With r²SCAN, we obtain for a neutral vacancy on the O sublattice (V_O) (site 1 of 3) in K2NbO6Ta (space group #44) (supercell of 30 atoms) an avg. 1NN radial relaxation around the defect (+ outward, − inward) of 0.178 angstrom and a maximum host-atom displacement Δr_max of 0.255 angstrom.

With GGA-PBEsol, we obtain for a neutral vacancy on the Ni sublattice (V_Ni) in Fe3NiZr2 (space group #194) (supercell of 36 atoms) (remark: doubtful: a label or description may not fit the structure that was computed) an avg. 1NN radial relaxation around the defect (+ outward, − inward) of -0.007 angstrom.

Calculations on neutral Hf on the Ti site (Hf_Ti) in Hf3In3Ti2 (space group #193) (supercell of 32 atoms) with r²SCAN yield an avg. 1NN radial relaxation around the defect (+ outward, − inward) of 0.051 angstrom and a maximum host-atom displacement Δr_max of 0.054 angstrom.

With r²SCAN, we obtain for a neutral In-on-Ti antisite in Ti2Ir2In (space group P4/mbm) (30-atom cell) an avg. 1NN radial relaxation around the defect (+ outward, − inward) of 0.034 angstrom and a maximum host-atom displacement Δr_max of 0.068 angstrom.

With r²SCAN, we obtain for neutral Fe on the Si site (Fe_Si) in Al3FeSi2Zr3 (space group #157) (supercell of 27 atoms) an avg. 1NN radial relaxation around the defect (+ outward, − inward) of -0.089 angstrom and a maximum host-atom displacement Δr_max of 0.119 angstrom.

With r²SCAN, we obtain for a neutral Ir vacancy in Fe3Ir (space group Fm-3m) (32-atom cell) an avg. 1NN radial relaxation around the defect (+ outward, − inward) of -0.114 angstrom and a maximum host-atom displacement Δr_max of 0.114 angstrom.

With r²SCAN, we obtain for a neutral vacancy on the Si sublattice (V_Si) in Pt5Si2Y2 (space group #123) (supercell of 36 atoms) an avg. 1NN radial relaxation around the defect (+ outward, − inward) of -0.079 angstrom and a maximum host-atom displacement Δr_max of 0.110 angstrom.

With r²SCAN, we obtain for a neutral vacancy on the Mo sublattice (V_Mo) in MoSn5 (space group #140) (supercell of 24 atoms) an avg. 1NN radial relaxation around the defect (+ outward, − inward) of -0.020 angstrom and a maximum host-atom displacement Δr_max of 0.164 angstrom.

Calculations on a neutral vacancy on the Cs sublattice (V_Cs) in Cs2I6LiY (space group #225) (supercell of 40 atoms) with r²SCAN yield an avg. 1NN radial relaxation around the defect (+ outward, − inward) of 0.075 angstrom and a maximum host-atom displacement Δr_max of 0.075 angstrom.

Calculations on a neutral vacancy on the Ti sublattice (V_Ti) in C3Cr2NTi2 (space group #166) (supercell of 32 atoms) with r²SCAN yield an avg. 1NN radial relaxation around the defect (+ outward, − inward) of 0.035 angstrom and a maximum host-atom displacement Δr_max of 0.159 angstrom.

Calculations on neutral In on the Ga site (In_Ga) (site 3 of 3) in Ba2Ga4In3Sn (space group #115) (supercell of 30 atoms) with r²SCAN yield an avg. 1NN radial relaxation around the defect (+ outward, − inward) of 0.101 angstrom and a maximum host-atom displacement Δr_max of 0.120 angstrom.

With r²SCAN, we obtain for a neutral vacancy on the Ni sublattice (V_Ni) (4-fold site) in Ni3PtSb4Sr2 (space group #115) (supercell of 30 atoms) an avg. 1NN radial relaxation around the defect (+ outward, − inward) of 0.134 angstrom and a maximum host-atom displacement Δr_max of 0.185 angstrom.

Calculations on a neutral La vacancy (14-fold site) in La5In2As (space group I4/mcm) (32-atom cell) with r²SCAN yield an avg. 1NN radial relaxation around the defect (+ outward, − inward) of -0.133 angstrom and a maximum host-atom displacement Δr_max of 0.385 angstrom.